First-principles data

L12 Ir<sub>3</sub>Zr by r2SCAN -> room-temperature resistivity 9.3 μΩ-cm
B2 MgAu in Pm-3m, -2.4% uniaxial strain along [001], other dimensions held by PBEsol -> room-temperature resistivity 5.1 μΩ-cm